r²SCAN0 run on A15 Cr₃Ga finished: unit cell volume (8 atoms) = 125.4 Å³